O vacancy in Na3Ag3W2O6F6 (space group R-3) (in equilibrium with the phases into which the crystal would decompose) was studied in r2SCAN with HSE06 band edges (remark: further charges may be stable), where its formation energy ΔEf with the Fermi level at the center of the bandgap equals 2.88 eV.
CeYAl2O6 (cerium yttrium aluminum oxide) (space group Imm2, #44) was studied in r2SCAN+U, where its electron effective mass mn* (density of states) equals 3.3 mₑ, its effective density of states in the conduction band at 300 K equals 1.5e+20 per cm³, its energy distance to the next-lowest conduction band with the same spin orientation equals 0.04 eV, its energy of the opposite-spin conduction band minimum above the CBM equals 0.19 eV, its hole DOS mass mdh equals 25 mₑ and its hole effective density of states (Nv) at 300 K equals 3.2e+21 per cm³.
the Hf-Zn-Ga compound Hf2ZnGa (space group Amm2, #38) was studied in DFT (r2SCAN), where its EFG tensor eigenvalue Vzz for Zn equals 4.37 ×10²¹ V/m², its ηQ(Zn) equals 0.27, its Zn quadrupolar coupling magnitude equals 12.9 MHz, its maximum zinc nuclear quadrupole resonance (NQR) frequency equals 3.81 MHz, its EFG tensor eigenvalue Vzz for Ga equals 6.33 ×10²¹ V/m² and its ηQ(Ga) equals 0.03.
K2CaNpF8 (potassium calcium neptunium fluoride) (space group I-4m2, #119) was studied in r2SCAN+U, where its avg. Bader charge (K) equals 0.89 e, its avg. Bader charge (Ca) equals 1.72 e, its avg. Bader charge (Np) equals 2.83 e and its avg. Bader charge (F) equals -0.79 e.
Within DFT-PBEsol, the (001) surface of CaAuAl2 (space group Cmcm) (7.0 Å film) is found to have a workfunction of 3.86 eV.
Within DFT (r2SCAN), the Mg-In compound Mg3In (space group Pmmm, #47) is found to have a formation energy from the elements of -0.08 eV atom⁻¹.
Within DFT-PBEsol, Mg4Pt2H (space group I-42m) is found to have a net magnetic moment μ of 0.00 μB per atom.
A neutral Al vacancy (site 2 of 3) in Ba-Al compound Ba7Al10 (space group R-3m, #166) (34-site supercell, μ_Ba at the Ba-rich limit) was studied in PET-OMAD-S (machine-learned potential), where its formation energy E_f equals 0.75 eV.
Within r2SCAN+rVV10, YCoB (yttrium cobalt boride) (space group P4/nmm, #129) is found to have an electronic DOS at the Fermi energy of 0.43 per eV per atom.
Within DFT (r2SCAN), the Rh-Pd-Al compound RhPdAl (space group I4mm, #107) is found to have an EFG tensor eigenvalue Vzz for Al of -0.09 ×10²¹ V/m², a ηQ(Al) of 0.00, an Al quadrupolar coupling magnitude of 0.303 MHz and a maximum aluminum nuclear quadrupole resonance (NQR) frequency of 0.091 MHz.
Within r2SCAN shifted to the HSE06 gap with spin–orbit coupling, the Ba-Mg-Bi compound BaMg2Bi2 (space group P-3m1, #164) is found to have a theoretical absorption onset energy minus bandgap of 0.29 eV, a threshold energy for direct absorption of 10 per micrometer of 1.55 eV, a direct-transition absorption coefficient α(589 nm) of 24 per μm and a photovoltaic efficiency limit of a 0.5 μm film from direct optical transitions of 13.5 %.
Within r2SCAN+rVV10, Y6As2Te3Se (space group C2/m, #12) is found to have a 44 component of the elastic stiffness tensor in Voigt notation of 77.8 GPa, a 55 component of the elastic stiffness tensor in Voigt notation of 39.2 GPa, a 66 component of the elastic stiffness tensor in Voigt notation of 32.4 GPa, a 15 component of the elastic stiffness tensor in Voigt notation of 20.2 GPa, a 25 component of the elastic stiffness tensor in Voigt notation of -11.9 GPa and a 35 component of the elastic stiffness tensor in Voigt notation of -9.6 GPa.
Within hybrid DFT (HSE06), Mg2ZnSTe2 (space group Imm2, #44) is found to have a theoretical band-gap energy of 2.50 eV.
K2AgF3 (potassium silver fluoride) (space group Immm, #71) was studied in DFT (r2SCAN), where its first-neighbor distance r(Ag–F) equals 2.48 angstrom and its first-neighbor distance r(K–F) equals 2.57 angstrom.
Fe15Ge (iron germanide) (space group Cmmm, #65) was studied in DFT (r2SCAN), where its μ_Ge equals -0.11 Bohr magnetons.
Within r2SCAN+rVV10 with HSE06 band edges, the I4/m Ga2Te5(121)/Pbam PbZrO3(001) interface is found to have a ΔEv (Ga2Te5 relative to PbZrO3) of 1.03 eV and a ΔEc (Ga2Te5 relative to PbZrO3) of -1.01 eV.